Computed values

When NiRhCuZn (space group #216) is calculated with DFT-r2SCAN, the mean Ni spin moment together with the spin it induces in its surroundings is 0.63 μB.
We ran DFT-HSE06 on BeSiN2 (space group P-4m2) and found that its net magnetic moment μ is 0.00 μB/atom.
We ran r²SCAN + SOC on Ti4Mn3Ru (space group #47) and found that its ruthenium orbital moment m_orb for S ∥ a is 0.009 μB.
When SrPdCu2Ga (space group Imm2) is calculated with DFT-r2SCAN, the ρλ figure of merit along the worst transport axis is 20.3 ×10⁻¹⁶ Ω m².